Calculated properties

Ti$_{5}$Al$_{2}$C$_{3}$ MAX phase by r²SCAN → plasma energy in r2SCAN 3.45 eV, resistivity at 300 K of a square wire 8 nm wide in r2SCAN 20.0 μΩ cm, phonon-limited resistivity at 77 K by Ziman's formula in r2SCAN 0.94 μΩ cm, Drude lifetime of the electrons at 300 K in r2SCAN 26.3 fs, rise of the phonon-limited resistivity with temperature at 300 K in r2SCAN 0.452 % per K, ratio of the highest to the lowest resistivity by direction in r2SCAN 7.09
LaNi$_{2}$In$_{2}$ (C2/m, no. 12) by r²SCAN → plasma energy in r2SCAN 4.03 eV, resistivity at 300 K of a square wire 8 nm wide in r2SCAN 34.3 μΩ cm, phonon-limited resistivity at 77 K by Ziman's formula in r2SCAN 4.98 μΩ cm, Drude lifetime of the electrons at 300 K in r2SCAN 11.7 fs, rise of the phonon-limited resistivity with temperature at 300 K in r2SCAN 0.349 % per K, ratio of the highest to the lowest resistivity by direction in r2SCAN 1.42
La2SnTe (P4/mmm), spin-orbit: if heavy by the bands' velocities (r2SCAN, with PBEsol's spin-orbit correction) → plasma energy in r2SCAN 1.96 eV
HfZrCN (R3m, no. 160) by r²SCAN → plasma energy in r2SCAN 6.68 eV, resistivity at 300 K of a square wire 8 nm wide in r2SCAN 25.8 μΩ cm, phonon-limited resistivity at 77 K by Ziman's formula in r2SCAN 0.93 μΩ cm, Drude lifetime of the electrons at 300 K in r2SCAN 9.2 fs, rise of the phonon-limited resistivity with temperature at 300 K in r2SCAN 0.468 % per K, ratio of the highest to the lowest resistivity by direction 1.07
indium antimony telluride (In$_{3}$SbTe$_{2}$) (Immm, no. 71) by the bands' velocities (r2SCAN, with PBEsol's spin-orbit correction) → plasma energy in r2SCAN 5.66 eV